PBE+D3(BJ) gives wurtzite InSb [P63mc] a volume of the unit cell (4 atoms) of 140.5 Å³.